GGA-PBE gives Sc2Al7 in C2/m a net magnetic moment of 0.00 μB/formula unit. PBEsol+SOC gives PuSn$_{2}$ in P6/mmm, no. 191 (remark: another spin order may be lower) a net magnetic moment of 5.37 μB/formula unit. DFT-LDA gives Hf3NbCu4 in P4/mmm (remark: doubtful) a net magnetic moment of 0.00 μB/formula unit. r2SCAN+U gives K$_{2}$Cr$_{3}$F$_{9}$ in P1, no. 1 a net magnetic moment of 11.00 μB/formula unit. r²SCAN gives Li$_{2}$Ta$_{3}$N$_{5}$ in C2/m, no. 12 a net magnetic moment of 0.00 μB/formula unit. rev-vdW-DF2 predicts that La$_{2}$TeI$_{2}$ in R-3m, no. 166 has a net magnetic moment of 0.00 μB/formula unit. r²SCAN gives IrNi6Ag in Fmmm (remark: another spin order may be lower) a net magnetic moment of 5.2 μB/formula unit. r2SCAN+rVV10 predicts that RbTiTe2 in R-3m (remark: the magnetic order is undecided) has a net magnetic moment of 1.0 μB/formula unit. GGA-PBE gives V$_{2}$CrSi in P4$_{2}$/mmc, no. 131 a net magnetic moment of 0.00 μB/formula unit. r²SCAN gives Zr4PdSi in P4/mcc a net magnetic moment of 0.00 μB/formula unit. r2SCAN+rVV10 predicts that CdRe2O8 in P-3m1 has a net magnetic moment of 0.00 μB/formula unit. r2SCAN+U gives Fe2PdF6 in P42/mnm a net magnetic moment of 0.00 μB/formula unit. GGA-PBE gives K$_{2}$ZrP$_{2}$ in Ibam, no. 72 a net magnetic moment of 0.00 μB/formula unit. HSE03 gives CsCrF$_{4}$ in P-62m, no. 189 (remark: other calculations of this phase find no net moment) a net magnetic moment of 3.0 μB/formula unit. GGA-PBE predicts that BaCaDy$_{2}$Se$_{4}$S in Cmcm, no. 63 (remark: 4f moments left out) has a net magnetic moment of 0.00 μB/formula unit. GGA-PBEsol gives AgAlSnTe$_{4}$ in I-4, no. 82 a net magnetic moment of 0.00 μB/formula unit.